Simulation summary

With r²SCAN, we obtain for tetragonal MnO (space group P4_2/mnm) a unit cell volume (Z = 4) of 108.4 Å³.

Calculations on monoclinic Sn4Ni2Ca3 (space group C2/m) with MACE-MPA-0 (machine-learned potential) yield a unit cell volume (18 atoms) of 435.3 Å³.

Calculations on monoclinic CoIn2Na3O6 (space group C2/m) with PET-OMat-S (machine-learned potential) yield a unit cell volume (24 atoms) of 285.2 Å³.

Calculations on antifluorite K2Te with PBE+D3 yield a unit cell volume of 541.7 Å³ and a number of formula units Z of 4.